With DFT-r2SCAN, we obtain for Bi1 F8 Fr3 (P63mc) a hull distance of 0.0 meV/atom, a D_calc of 6.46 g/cm3 and an E_form (SOC) of -2.540 eV/atom.